DFT (r2SCAN) run on TlRuV2O8 in C2/m finished: formation enthalpy = -1.9 eV/atom